Within HSE06 hybrid DFT, MgNPTh in P4/nmm is found to have a cell volume V of 153.3 Å³, a number of formula units Z of 2 and a volume per atom of 19.16 Å³.
Ba$_2$BiO$_6$Ta in P4/mmm was studied in MACE-MPA-0 (machine-learned potential), where its unit-cell volume (Z = 1) equals 163.6 Å³.